Within r²SCAN, Rb3Y(BO3)2 in P-3m1 is found to have an E_f of -2.65 eV atom⁻¹. Within r²SCAN, Ir₂PdAl₃ in No. 123 is found to have an E_f of -0.99 eV atom⁻¹.